Calculations on the S_Te defect in a sheet of Zr3Se4Te2 (16.7% S) with HSE06 yield a thickness between the outermost atoms of 3.750 Å, an average distance from the dopant site to its 3 nearest neighbors of 2.558 Å and a relative variation of the area per atom of -0.907 %.